Task: estimate the r2SCAN+DMFT at 600 K with a fixed double counting, paramagnetic result for CoFe [Fd-3m] (double counting: fixed, bands: r2scan, kelvin: 600).
Answer: computed paramagnetic-phase band gap from dynamical mean-field theory 0.0 eV, largest long-lived local moment along one axis in paramagnetic DMFT 1.96 Bohr magnetons and largest instantaneous local magnetic moment along one axis from DMFT 2.43 Bohr magnetons
In experiments on CoFe (phase not stated), the band gap is 0 eV (metallic, no gap).